Sr2NbO4 [#139] / r²SCAN / cell volume V 204.4 Å³ / number of formula units Z 2 / volume per atom 14.60 Å³
TlAu3S2 [#12] / PBE / unit-cell volume 651.6 Å³ / number of atoms in the cell 24
1T-HfTe2 [#164] / r²SCAN+D4 / unit-cell volume 94.44 Å³ / number of formula units Z 1
RbBe4As3 [#123] / r²SCAN / volume of the conventional unit cell 144.5 Å³ / number of atoms in the cell 8
ReB [#164] / r²SCAN / cell volume 41.88 Å³ / number of atoms in the cell 4
IrCo2Ni [Pmmm] / PBE (remark: not the ground state) / cell volume V 47.67 Å³ / number of atoms in the cell 4
AuGaS2 [#72] / r²SCANh / conventional cell volume 362.6 Å³ / number of formula units Z 4 / volume per atom 22.66 Å³
Pb2Si3O8 [#12] / r²SCAN (remark: doubtful: it relaxed to a cell whose proportions differ from the given one's by over 8%) / unit-cell volume 331.9 Å³ / number of formula units Z 2 / volume per atom 12.76 Å³
Ba2SrWO6 [#12] / SCAN+rVV10 / conventional cell volume 314.1 Å³ / number of formula units Z 2 / volume per atom 15.71 Å³
Ca2AgSn [#123] / OFR2 / unit cell volume (Z = 1) 102.8 Å³
Li3SbS4 [#31] / HSE06 / volume of the unit cell 351.0 Å³ / number of formula units Z 2
Hf6ZrTiN2 [Fm-3m] / MS-B86bl / unit cell volume 710.6 Å³ / number of formula units Z 4 / volume per atom 17.77 Å³
Nb5Ru6Al [#71] / r²SCAN / unit cell volume 368.9 Å³ / number of atoms in the cell 24
Hg3Zn7Si10As20 [#5] / r²SCAN / unit cell volume 1777 Å³ / number of formula units Z 2
La2SnO5 [P-3m1] / r²SCAN+rVV10 / unit cell volume 967.0 Å³ / number of atoms in the cell 64
K2SnTe3 [#64] / PET-OMAD-S (machine-learned potential) / conventional cell volume (48 atoms) 1679 Å³ / volume per atom 34.98 Å³
haidingerite (CaHAsO4·H2O) / r²SCAN+rVV10 / volume of the unit cell (80 atoms) 855.2 Å³
Co5Mo3 [P4/mmm] / EAM (force field) (remark: not the ground state; doubtful: it relaxed to a cell whose proportions differ from the given one's by over 8%) / conventional cell volume 104.6 Å³ / number of formula units Z 1 / volume per atom 13.08 Å³
Ba3Bi2MgO9 [P63/mmc] / r²SCAN / volume of the conventional unit cell 459.3 Å³ / number of atoms in the cell 30 / volume per atom 15.31 Å³
ordered CoAlSn0.5Si0.5 [#74] / r²SCAN / unit cell volume (24 atoms) 358.8 Å³
TaNb2TeIBr3Cl3 [Cm] / r²SCAN+rVV10 / cell volume 593.1 Å³ / number of atoms in the cell 22
Ni8Si [#139] / r²SCAN / conventional cell volume 188.5 Å³ / number of atoms in the cell 18
Hf3ZrTi2N6 [#187] / PBEsol / volume of the conventional unit cell (Z = 1) 129.6 Å³
Ni / PET-OMat-S (machine-learned potential) / volume of the unit cell 43.06 Å³ / number of atoms in the cell 4
triclinic CaGe2O5 / MACE-MPA-0 (machine-learned potential) (remark: doubtful) / unit cell volume 190.3 Å³ / number of formula units Z 2 / volume per atom 11.89 Å³
In2GaSn3 [#119] / r²SCAN / conventional cell volume (12 atoms) 311.6 Å³
Ir2VO7 [#13] / r²SCAN+rVV10 / conventional cell volume (Z = 4) 412.4 Å³
Rb2MgH4 [I4/mmm] / LDA / conventional cell volume 223.7 Å³ / number of formula units Z 2 / volume per atom 15.98 Å³
Ba2La2MgTiO8 [#65] / HSE06 / volume of the conventional unit cell (28 atoms) 403.2 Å³
SrPbSi [Pnma] / r²SCAN / cell volume 346.3 Å³ / number of atoms in the cell 12
Ru3Rh5 [#25] / r²SCAN / cell volume V (8 atoms) 109.1 Å³
Y3Th2P4 [#166] / r²SCAN+rVV10 / unit cell volume (hexagonal axes, 27 atoms) 675.0 Å³